DFT results

1. Mg2ScNbO6 (R3): r²SCAN polar well depth 51.7 meV atom⁻¹
2. AlPbF₅ (P2₁/m): r²SCAN, an upper bound polar well depth 0.0 meV atom⁻¹, polarisation switching energy barrier Eb 0.0 meV atom⁻¹
3. CdO₂H₂ (P2₁): rev-vdW-DF2 polar well depth 55.7 meV atom⁻¹, polarisation switching energy barrier Eb 55.7 meV atom⁻¹
4. V₂Ta₂SrO₁₁ (Cm): r²SCAN, an upper bound polar well depth 6.1 meV atom⁻¹, polarisation switching energy barrier Eb 6.1 meV atom⁻¹